DFT results

Compound	Functional	Remark	Result
SnS2 (0001) (P-3m1) deposited on ZrO2 (111) (Fm-3m), lattice match 2	r2SCAN+rVV10	-	work of separation 0.290 J/m²; shortest distance across 3.00 Å; interface dipole -0.00832 eV
Cmce KO(110) on Fd-3m Si(110)	r2SCAN+rVV10	-	work of separation 1.26 J/m²; shortest distance across 1.74 Å; interface dipole -4.07 eV
Zn3P2 (100) (P4_2/nmc) deposited on CuInSe2 (110) (I-42d)	r2SCAN+rVV10	-	work of separation 1.27 J/m²; shortest distance across 2.27 Å; interface dipole -0.0460 eV
Pd (001)/SrO (001) stack	r2SCAN+rVV10	this method failed a lab check: a work of adhesion's change between two substrates	work of separation 1.16 J/m²; work of adhesion (at most twice the metal's surface energy) 1.16 J/m²; contact angle 117 degrees
WSi2 (001) (I4/mmm) deposited on TiSi2 (010) (Cmcm)	r2SCAN+rVV10	-	work of separation 3.44 J/m²; shortest distance across 2.36 Å; contact potential 0.838 eV
Sb(0001) on Ti-ended Ti2AlC(0001) (211 MAX structure)	r2SCAN+rVV10	this method failed its lab check	work of separation 2.64 J/m²; work of adhesion (at most twice the metal's surface energy) 0.60 J/m²; contact angle 0 degrees
P63/mmc NiSb(0001) on I41/amd ScVO4(101)	r2SCAN+rVV10	this method failed a lab check: work of separation	work of separation 1.46 J/m²
Ag (110) (Fm-3m) deposited on NaYS2 (10-14) (R-3m), lattice match 4	r2SCAN+rVV10	this method failed a lab check: work of separation	work of separation 0.958 J/m²
Al (100) (Fm-3m) deposited on HfSi (210) (Pnma)	r2SCAN+rVV10	-	work of separation 2.24 J/m²; shortest distance across 2.40 Å; contact potential 0.220 eV
C (0001) (P6_3/mmc) deposited on Ca3AsN (110) (Pnma)	r2SCAN+rVV10	this method failed a lab check: work of separation	work of separation 0.46 J/m²
P6/mmm ZrB2(11-20) on I4/m Ti5Te4(110)	r2SCAN+rVV10	-	work of separation 1.95 J/m²; shortest distance across 2.29 Å; contact potential 0.34 eV
P63mc AlN(11-20) on R-3c Al2O3(01-12), fit 2	r2SCAN+rVV10	-	work of separation 3.71 J/m²; shortest distance across 1.80 Å; interface dipole -0.197 eV
HfSi (001) (Pnma) deposited on Bi2O2Te (112) (I4/mmm)	r2SCAN+rVV10	this method failed a lab check: work of separation	work of separation 1.84 J/m²
P-3m1 PtTe2(0001) on P63/mmc WSe2(0001)	r2SCAN+rVV10	this method failed a lab check: work of separation	work of separation 0.300 J/m²
P-4m2 InGaAs2(100) [zincblende (110)] on P42/mnm MgF2(110)	r2SCAN+rVV10	-	work of separation 0.31 J/m²; shortest distance across 2.41 Å; interface dipole 0.05 eV
Cs2PtCl6 (110) (Fm-3m) deposited on CuInSe2 (110) (I-42d)	r2SCAN+rVV10	-	work of separation 0.196 J/m²; shortest distance across 2.45 Å; interface dipole 0.216 eV
Ni3Sn4 (001) (C2/m) deposited on InSb (110) (F-43m)	r2SCAN+rVV10	this method failed a lab check: work of separation	work of separation 1.03 J/m²
Hf2Te (001) (C2/m) deposited on WSi2 (001) (I4/mmm)	r2SCAN+rVV10	-	work of separation 1.70 J/m²; shortest distance across 2.58 Å; contact potential -1.14 eV
CaF2 (111) (Fm-3m) deposited on GeSb2Te4 (0001) (R-3m)	r2SCAN+rVV10	-	work of separation 0.21 J/m²; shortest distance across 3.29 Å; interface dipole -0.16 eV
AlInP2 (100) (P-4m2) [zincblende (110)] deposited on ZrO2 (110) (Fm-3m)	r2SCAN+rVV10	-	work of separation 1.29 J/m²; shortest distance across 1.72 Å; interface dipole 2.64 eV
BaCu4S3 (010) (Cmcm) deposited on BaSb2O6 (10-11) (P-31m)	r2SCAN+rVV10	-	work of separation 0.901 J/m²; shortest distance across 1.96 Å; interface dipole -2.05 eV
F-43m InP(110) on P42/mnm MgH2(110)	r2SCAN+rVV10	-	work of separation 0.486 J/m²; shortest distance across 1.45 Å; interface dipole 0.646 eV
AlInAs2 (100) (P-4m2) [zincblende (110)] deposited on GeTe (100) (Fm-3m), lattice match 4	r2SCAN+rVV10	-	work of separation 0.489 J/m²; shortest distance across 2.55 Å; interface dipole 0.343 eV
CdS (11-20) (P6_3mc) deposited on CuBSe2 (110) (I-42d)	r2SCAN+rVV10	-	work of separation 0.273 J/m²; shortest distance across 1.89 Å; interface dipole 0.0904 eV